First-principles data

| compound | symmetry | theory | result |
|---|---|---|---|
| TiHf2N4 | C2/m | DFT-r2SCAN | unit cell volume (Z = 8) 729.7 Å³ |
| Sc5Se2 | C2/c | DFT-r2SCAN | unit cell volume 617.1 Å³; number of formula units Z 4 |